DFT results

compound	space group	functional	remark	result
triclinic La7MnBr12	P-1	r2SCAN+rVV10	-	volume 35.5 Å³/atom
rhombohedral SrCa2PdPt6B2	R-3m	r2SCAN meta-GGA	-	magnitude of the Ca quadrupole coupling constant 0.299 MHz; highest nuclear quadrupole resonance frequency of calcium 0.064 MHz; electric field gradient Vzz at Pd -10.6 ×10²¹ V/m²; EFG asymmetry parameter η at the Pd site 0.00; magnitude of the Pd quadrupole coupling constant 169 MHz; highest nuclear quadrupole resonance frequency of palladium 50.6 MHz
Cu2InGaTe4	I-4	r2SCAN+rVV10 and r2SCAN	-	centre of the most intense infrared absorption band 199 cm⁻¹; IIR of the strongest band 283 km/mol; sum of infrared (IR) band intensities 820 km/mol; maximum polar-mode LO frequency ωLO 207 cm⁻¹
L12 yttrium trialuminide	Pm-3m	r2SCAN+SOC	The undoped crystal's own electrons and holes change the coefficient by 10 μV/K or more up to 10²¹ per cm³ at 300 K, up to 10²¹ at 600 K and up to 10²¹ at 900 K, and the second set's often at heavier doping and lower temperature too. Those values, of which some even have their sign reversed, hang on the overlap, and on giving electrons and holes the same relaxation time. r2SCAN can close a real gap. HSE06 gives these bands no gap	S_undoped(300 K) with DOS scattering 0 μV/K; S_undoped(600 K) with DOS scattering 0 μV/K; S_undoped(900 K) with DOS scattering -1 μV/K